First-principles data

Formula; Symmetry; Method; Remark; Formation energy per atom [eV/atom]
orthorhombic GeSiTi; Cmcm; r2SCAN meta-GGA; -; -0.47
Sc2S2Se; Immm; HSE06 hybrid DFT; doubtful: it includes the strain energy of another functional's geometry; -2.07
triclinic Au6GaGe; P-1; r2SCAN meta-GGA; -; 0.01
triclinic Ga2MgSSe3; P1; PET-OMat-S+D3(BJ) (machine-learned potential); -; -0.82
tetragonal Cu3Pd4Sn; P4/mmm; r2SCAN meta-GGA; -; -0.29
rhombohedral Br6PaTl; R-3; r²SCAN+rVV10; -; -1.44
monoclinic As2STe2; P2/m; DFT-LDA; -; -0.09
monoclinic Ag2O6TeZn2; C2/m; r2SCAN meta-GGA; -; -1.05